Calculated properties

- cubic lanthanum trihydride: r2SCAN + spin-orbit coupling energy separation of the spin-split valence bands 0.00 meV, linear-in-k valence-band spin-splitting parameter 0.00 eV Å, CB spin splitting 0.00 meV, conduction band spin splitting parameter αc 0.00 eV Å
- GaAlAsSb [#10]: LAK calculated bandgap energy 0.00 eV
- barium hexafluorohafnate [#67], V_{F}, 16o position, fractional coordinates 0.19, 0.13, 0.75: DD-RSH-CAM (remark: further charges may be stable) E(+1/0) - E_VBM 11.08 eV, E_CBM - E(+1/0) 2.18 eV, E(0/−1) - E_VBM 11.15 eV, E_CBM - E(0/−1) 2.11 eV
- La2Pd6B [#166]: r²SCAN bulk modulus K 125 GPa
- Sc2Ru12P7 [#174]: r²SCAN real permittivity ε′ at 633 nm 7.4, dielectric loss factor ε″ at 633 nm wavelength 26
- YCo2GaC [Cmcm]: r²SCAN Vzz at the Y nucleus -3.01 ×10²¹ V/m², electric field gradient asymmetry η at the yttrium nucleus 0.26, Vzz at the Co nucleus 4.68 ×10²¹ V/m², electric field gradient asymmetry η at the cobalt nucleus 0.64, Co NQCC (absolute value) 47.5 MHz, maximum cobalt nuclear quadrupole resonance (NQR) frequency 9.74 MHz
- calcite calcium carbonate: RPBE elastic constant C33 76.7 GPa, elastic constant C44 27.7 GPa, elastic constant C66 40.4 GPa [experiment: C33 85.3 GPa (calcite, single crystal), C44 34.2 GPa (calcite, single crystal, 298 K), C66 43.3 GPa (calcite, single crystal)]
- ordered Zr0.5Ti1.5Ni [#12]: r²SCAN ρλ figure of merit along the worst transport axis 25.2 ×10⁻¹⁶ Ω m², degree of transport spin polarisation 13 %
- BaAsSe2 [#5], electrons: HSE06 + spin-orbit coupling maximum S²σ/τ at 300 K 6.8 ×10¹⁰ W/(m K² s), maximum S²σ/τ at 600 K 18 ×10¹⁰ W/(m K² s), maximum S²σ/τ at 900 K 31 ×10¹⁰ W/(m K² s)
- Hf3B4 [#71]: Eliashberg theory (on r2SCAN's linear response, with PBEsol's spin-orbit correction) linear specific heat coefficient γel (r2SCAN, incl. any SOC correction) 4.77 mJ/(mol K²), anisotropic Eliashberg Tc (r2SCAN, with any spin-orbit correction) 0.0 K, electron-phonon coupling parameter λel-ph 0.25, superconducting critical temperature Tc (isotropic Migdal–Eliashberg, r2SCAN, with any spin–orbit coupling correction) 0.0 K, electron–phonon coupling constant times mean square phonon energy (r2SCAN, including any spin–orbit correction) 508 meV², logarithmic average phonon frequency ω_log 30.5 meV
- Ca2GeS4 [#70]: r2SCAN+rVV10 K/G 2.48, speed of sound (longitudinal) 5.41 km s⁻¹, transverse sound velocity 2.77 km s⁻¹, vm 3.10 km s⁻¹, Debye temperature 317 K, κph,min 0.72 W/(m K)
- PtB [Pnma], on the lattice of NiB: r²SCAN electronic DOS in a window of about ±0.2 eV centered on the Fermi energy 0.225 states/eV per atom